DFT-HSE06 run on K2NiF4-type Sr2CrO4 (remark: other calculations of this phase find no net moment) finished: net moment = 2.00 μB/formula unit
DFT-r2SCAN run on Cs4CrSbO5 (space group Cm) (remark: another spin order may be lower) finished: net moment = 3.00 μB/formula unit
DFT-r2SCAN run on LaFeNi (space group Imma) finished: net moment = 0.00 μB/formula unit
r2SCAN+rVV10 run on Rb2TlAgBr6 (space group P21/c) finished: net moment = 0.00 μB/formula unit
DFT-r2SCAN run on CoRu (space group Pmma) finished: net moment = 0.00 μB/formula unit
DFT-r2SCAN run on LuThPt2 (space group Pmmn) finished: net moment = 0.00 μB/formula unit
DFT-PBEsol run on TiWCo4 (space group F-43m) (remark: doubtful) finished: net moment = 1.24 μB/formula unit
DFT-r2SCAN run on GdW2N4 (space group Pmm2) finished: net moment = 6.96 μB/formula unit
DFT-r2SCAN run on CsCu3TiSe4 (space group P2_1/m) finished: net moment = 0.00 μB/formula unit
BEEF-vdW run on FeCo4Ni8 (space group C2/m) finished: net moment = 14.20 μB/formula unit
r2SCAN+rVV10 run on Tl2RhBr6 (space group Fm-3m) finished: net moment = 1.00 μB/formula unit
DFT-r2SCAN run on AgMnF3 (space group R-3c) finished: net moment = 0.00 μB/formula unit
vdW-DF run on CrMnP2S6 (space group C2) (remark: another spin order may be lower) finished: net moment = 8.05 μB/formula unit
rev-vdW-DF2 run on pilsenite (Bi4Te3) finished: net moment = 0.00 μB/formula unit
r2SCAN+rVV10 run on KPtSi (space group Pnma) finished: net moment = 0.00 μB/formula unit
PBEsol+SOC run on Fe2CoGe (space group F-43m) finished: net moment = 4.99 μB/formula unit
r2SCAN+rVV10 run on Pb2CrOsO6 (space group R-3) finished: net moment = 0.00 μB/formula unit
DFT-PBEsol run on Mo6FeSe8 (space group R-3) (remark: another spin order may be lower) finished: net moment = 3.59 μB/formula unit
mBJ run on Mg4CdNiO6 (space group P2/m) (remark: another spin order may be lower) finished: net moment = 2.00 μB/formula unit
mTASK run on Mn2As (space group P4/nmm) (remark: other calculations of this phase find no net moment) finished: net moment = 8.43 μB/formula unit
PBE+U run on Li5Mn3P4O16 (space group Pm) finished: net moment = 14.0 μB/formula unit
DFT-PBE run on Fe3Al (space group Fm-3m) finished: net moment = 5.96 μB/formula unit
r2SCAN+rVV10 run on Na4Fe2OsAs4 (space group I-42m) finished: net moment = 0.00 μB/formula unit
r2SCAN+U run on CrRuTcO3F6 (space group P3c1) finished: net moment = 0.00 μB/formula unit